Calculated properties

Calculations on Co₂NiGa (F4̄3m) with r2SCAN+rVV10 yield an atomic volume of 11.5 Å3/atom.
Calculations on Pm-3m LaZn(110) on Fm-3m CoSi2(110) with r2SCAN+rVV10 yield a work of interfacial separation of 3.35 J m-2, a minimum distance across the interface d_min of 2.52 Å and a ΔΦ (LaZn relative to CoSi₂) of -1.78 eV.
With r²SCAN, we obtain for Ba2NiPt6P (R-3m) a ΔEf of -0.70 eV per atom.
Calculations on a random solid solution of La₀.₂₅Sc₀.₇₅VO₄ (I4₁/amd) with r²SCAN yield an average La–O bond length of 2.47 Å and an average Sc–O bond length of 2.27 Å.
With r²SCAN, we obtain for Eu2BiVO6 (Cmc21) a valence-band effective DOS at room temperature of 3.3e+20 cm⁻³ and a separation of the two highest valence bands in the VBM spin channel of 0.00 eV.
Calculations on NaNd₃GeS₇ (P6₃) with r²SCAN yield a Ge–S nearest-neighbor distance of 2.18 Å, a Na–S nearest-neighbor distance of 2.74 Å and a Nd–S nearest-neighbor distance of 2.88 Å.
Calculations on HfZr2N4 (Pnma) with derived from a search for surface states (r2SCAN) (remark: may differ on a face or cut of like energy) yield a semilocal Eg(surface)/Eg(bulk) of 100 %.
With rVV10, we obtain for niobium at the titanium position (next to 3 Se and 3 Te) in Ti₂Pd₃Te₈Se₂ (P3m1) (substitution level 1/6) a substitution energy E_sub of 1.20 eV.
Calculations on SrMg₂In₄Al (R3̄m) with r²SCAN yield an unscreened intraband plasma energy of 5.64 eV, a lowest of the three principal unscreened plasma energies of 2.98 eV, a lowest plasmon frequency of 11.18 eV, a plasmonic figure of merit −ε′/ε″ at 633 nm of 0.77, an opaque-surface solar absorptance α_sol of 22 % and a T_lum (film thickness 10 nm) of 16 %.
With LDA, we obtain for SrTi2Nb2O6 (P4/mmm) a theoretical gap between the highest occupied and lowest unoccupied levels of 0.000 eV.
Calculations on Tl₂PbTcBr₈ (P2/m) with r2SCAN+rVV10 yield a [101̄]-direction electron mass of 2.8 m_e and an electron effective mass along [010] of 24 m_e.
Calculations on Fe₂(SO₄)₃ (P2₁/c) with r2SCAN+U yield a S–O nearest-neighbor distance of 1.47 Å and a Fe–O nearest-neighbor distance of 1.97 Å.
With r²SCAN, we obtain for Hf₂ZrNi₄As₄ (Pm) a 46 component of the elastic stiffness tensor in Voigt notation of -0.4 GPa.
Calculations on InCrZrS₃ (Cmcm) with r²SCAN (remark: metallic, and in good metals electrons carry most of the heat) yield a B/G ratio of 1.61, a longitudinal wave velocity of 4.11 km/s, a transverse speed of sound of 2.40 km/s, an average acoustic velocity of 2.66 km/s, a T_Debye of 286 K and a theoretical minimum κL of 0.65 W m⁻¹ K⁻¹.
With r²SCAN, we obtain for Al₂Sn(BO₃)₂F₂ (I4₁/amd) a B/G ratio of 1.70, a longitudinal wave velocity of 6.63 km/s, a transverse speed of sound of 3.81 km/s, an average acoustic velocity of 4.23 km/s, a T_Debye of 523 K and a theoretical minimum κL of 1.4 W m⁻¹ K⁻¹.
With r²SCAN, we obtain for W₂Ni (I4/mcm) an electronic density of states near the Fermi level (within about 0.2 eV) of 0.975 states/eV per atom.
With r²SCAN, we obtain for NbWMo (P3m1) an atomic volume of 16.4 Å3/atom.
Calculations on ordered GaSe₀.₇₅S₀.₂₅ (P6₃mc) with r2SCAN+D4 yield an atomic volume of 23.9 Å3/atom.
With HSE06, we obtain for MoS₃ (Imma) ((001) in-plane biaxial strain of -2%) (remark: without LO-TO splitting) an ω_max(Γ) of 477 cm⁻¹.
With r²SCAN, we obtain for Ru₆Cu₃Sb₈ (P3̄m1) a compression modulus of 141 GPa.
With r²SCAN, we obtain for Rb₂Ca₂SbBi (P4mm) a mass density of 3.829 g/cm3, an average nearest-neighbor distance ⟨dNN⟩ of 3.377 Å, an a of 5.424 Å, a unit cell dimension c of 8.577 Å and an average Rb-site bond length (first coordination sphere) of 3.764 Å.
With HSE06, we obtain for PdNiAuIn (Pmmm) (-3% biaxial strain in the (001) plane, other dimensions held) a lowest zone-centre optic mode frequency (negative when imaginary) of 102.1 cm⁻¹.
With r2SCAN+U, we obtain for Sr₆YCr(BO₃)₆ (R3̄) (temp. 300 K) a phononic part of the thermal conductivity for heat flow along the crystallographic a axis of 2.1 W m⁻¹ K⁻¹, a b-direction phonon thermal conductivity kph of 2.1 W m⁻¹ K⁻¹ and a κL,c of 2.5 W m⁻¹ K⁻¹.
Calculations on CsSnS3 (P-1) (at 300 K) with r2SCAN+rVV10 yield a frequency at 50% cumulative lattice thermal conductivity for 100 nm grains of 34 cm⁻¹ and a frequency at 90% cumulative lattice thermal conductivity for 100 nm grains of 217 cm⁻¹.